Simulation summary

crystal  space group  case  theory  remark  result
4H-SiC  P63mc  Mg on Si's site next to a vacancy of Si  hybrid DFT (HSE06)  Mg_Si–v_Si(-2) can rearrange into a lower defect; Mg_Si–v_Si can rearrange into a lower defect; v_Si can rearrange into a lower defect  binding energy E_b ((Mg_Si-V_Si)⁻² formed from Mg_Si⁻² + V_Si⁰, > 0 is attractive) -0.18 eV
ScZr2  Cmcm  -  DFT (r2SCAN)  -  room-temperature resistivity 53 uOhm cm